First-principles data

With r²SCAN, we obtain for the barium bismuth ruthenium oxide Ba3Bi2RuO9 in P-1, #2 an average on-site plus induced spin moment μs per Ru of 3 μB. With r²SCAN, we obtain for BaSr2NbO5 in Immm an average on-site plus induced spin moment μs per Nb of 0.90 μB. With r²SCAN+U+rVV10, we obtain for the thallium iron chloride Tl3FeCl5 in I422, #97 an average on-site plus induced spin moment μs per Fe of 4 μB. With r²SCAN+U, we obtain for the manganese hafnium tin oxide MnHfSnO6 in P4_2nm, #102 an average on-site plus induced spin moment μs per Mn of 3 μB. With r²SCAN+U+rVV10, we obtain for the sodium lithium cobalt bromide Na3Li3CoBr8 in R-3m, #166 an average on-site plus induced spin moment μs per Co of 3 μB. Calculations on Ag2CuCl6 in P21/c with r²SCAN yield an average on-site plus induced spin moment μs per Cu of 1 μB. With r²SCAN+rVV10, we obtain for OsK2COBr5 in Pnma, #62 an average on-site plus induced spin moment μs per Os of 1 μB. With r²SCAN, we obtain for the magnesium manganese chromium oxide Mg6MnCrO8 in P4/mmm, #123 an average on-site plus induced spin moment μs per Mn of 4.95 μB and an average on-site plus induced spin moment μs per Cr of 4 μB. With r²SCAN+U, we obtain for manganese(II) tantalate (MnTa2O6) in Pbcn, #60 an average on-site plus induced spin moment μs per Mn of 5 μB. With r²SCAN+U, we obtain for BaCuS2O8 in P-1, #2 an average on-site plus induced spin moment μs per Cu of 1 μB. With r²SCAN, we obtain for the nickel manganese oxide Ni2Mn3O8 in C2/m, #12 an average on-site plus induced spin moment μs per Ni of 1.88 μB. Calculations on HgCuPO4 in C2/m, #12 with r²SCAN yield an average on-site plus induced spin moment μs per Cu of 1 μB. With r²SCAN, we obtain for CsReP2O8 in P-3, #147 an average on-site plus induced spin moment μs per Re of 2 μB. With r²SCAN, we obtain for the rubidium osmium tantalum oxide Rb2Os3TaO12 in R-3m, #166 (remark: With all its spins parallel, the crystal lies 36 meV per spin above this order in r2SCAN, which is far more than in the model. So its spins don't follow the model, and none of these values can be relied on) an average on-site plus induced spin moment μs per Os of 1.84 μB. Calculations on the barium scandium oxide BaScO3 in Pm-3m, #221 with r²SCAN yield an average on-site plus induced spin moment μs per O of 0.33 μB. With r²SCAN, we obtain for intermetallic VCrMn2 in P4/mmm, #123 an average on-site plus induced spin moment μs per V of 2.52 μB, an average on-site plus induced spin moment μs per Cr of 3.19 μB and an average on-site plus induced spin moment μs per Mn of 3.33 μB.